DFT results

* ZrP2O6F2 [P-3m1, trigonal], conduction electrons: HSE06+SOC thermopower S with 1e+18 carriers/cm³ at 300 K -564 μV/K, thermopower S with 1e+19 carriers/cm³ at 300 K -367 μV/K, thermopower S with 1e+20 carriers/cm³ at 300 K -182 μV/K, thermopower S with 1e+21 carriers/cm³ at 300 K -37 μV/K
* hexagonal V2AlC (0001)/cubic NbRuSb (110): r2SCAN+rVV10 (remark: this method failed a lab check: work of separation) work of separation 4.43 J m-2
* amorphous GeO2, O vacancy, mean over sites: HSE06 (remark: this method failed its lab check; a learned potential made the glass) E(0/2+) - E_VBM 2.59 eV, E_CBM - E(0/2+) 2.64 eV, E(2−/0) - E_VBM 5.08 eV, E_CBM - E(2−/0) 0.15 eV
* SrMg2PtGe [I4mm]: PET-OMat-S (machine-learned potential) E_f -0.6 eV/atom
* HfGe2O6 [C2/c, monoclinic], hydrogen in an interstitial position, in the growth that favours it most: r2SCAN with HSE06 band edges formation energy at the VBM for charge state +1 -2.69 eV, formation energy at the VBM for charge state -1 5.65 eV
* Ni5Cu5Co2 [C2/m, monoclinic], on the lattice of Co2Pt5Ni5: PBEsol+DMFT largest long-lived d-shell local moment in the paramagnetic state 1.658 μB, maximum instantaneous local moment of a d shell 1.882 μB
* NbRuGaO6 [P2/c, monoclinic]: r2SCAN total magnetic moment per atom 0.0 μ_B/atom
* In9Ni4Dy11 [Cmmm, orthorhombic]: r2SCAN cell volume per atom 23 A^3/atom